When tetragonal Sr3AlSbO7 (I4mm) is calculated with DFT (r2SCAN), the Fröhlich α (electrons) is 2.48, the electron polaron binding energy is 156 meV, the polaron-renormalized electron effective mass is 0.94 mₑ, the hole–LO-phonon Fröhlich coupling αh is 4.43, the stabilisation energy of the hole polaron is 285 meV and the ⟨ħω_LO⟩ is 61 meV.

When LaSb2 (P4/nmm) is calculated with hybrid DFT (HSE06), the mean density of states in a window of roughly ±0.4 eV centred on EF is 0.616 states/eV per atom.

We ran hybrid DFT (HSE06) on tetragonal Rb2CoF4 (I4/mmm) and found that its optical dielectric constant is 2.18, its RI is 1.48, its birefringence is 0.010, its normal-incidence reflectivity from ε∞ is 0.037 and its αe is 7.89 Å³ per formula unit.

When the (101) surface of monoclinic La2RhIrO6 (C2/m) is calculated with DFT (r2SCAN), the surface energy per unit area is 1.43 J m-2.

We ran DFT (r2SCAN) on triclinic ScHf2Mn9 (P1) and found that its elastic constant C11 is 155 GPa, its elastic constant C12 is 30.0 GPa, its elastic constant C13 is 26.8 GPa, its elastic constant C22 is 167 GPa, its elastic constant C23 is 11.2 GPa and its elastic constant C33 is 168 GPa.

When monoclinic Cd2Sn2As3P (C2) is calculated with r2SCAN + SOC (remark: The undoped crystal's own electrons and holes change the coefficient by 10 μV/K or more up to 10¹⁸ per cm³ at 300 K, up to 10¹⁹ at 600 K and up to 10¹⁹ at 900 K, and the second set's often at heavier doping and lower temperature too. Those values, of which some even have their sign reversed, hang on the gap, and on giving electrons and holes the same relaxation time. r2SCAN usually makes a gap too narrow. HSE06 gives these bands a gap of 0.50 eV), the intrinsic Seebeck coefficient along the direction of highest electrical conductivity at 300 K is -203 μV/K, the intrinsic Seebeck coefficient along the direction of highest electrical conductivity at 600 K is -118 μV/K, the intrinsic Seebeck coefficient along the direction of highest electrical conductivity at 900 K is -85 μV/K, the thermoelectric power of the undoped crystal along its second-best conducting axis at 300 K is -233 μV/K, the thermoelectric power of the undoped crystal along its second-best conducting axis at 600 K is -127 μV/K and the thermoelectric power of the undoped crystal along its second-best conducting axis at 900 K is -94 μV/K.

We ran DFT (r2SCAN) on Y3Zr3NbN8 (R-3m) (remark: metallic, and in good metals electrons carry most of the heat) and found that its B/G ratio is 1.40, its longitudinal speed of sound is 8.02 km/s, its transverse speed of sound is 4.85 km/s, its Debye-averaged speed of sound is 5.36 km/s, its T_Debye is 669 K and its theoretical minimum κL is 1.7 W/(m·K).

We ran DFT (r2SCAN) on hexagonal Lu5Ir3 (P63/mcm) and found that its Re(ε) at 633 nm is -4.0 and its imaginary part of the relative permittivity at 633 nm is 25.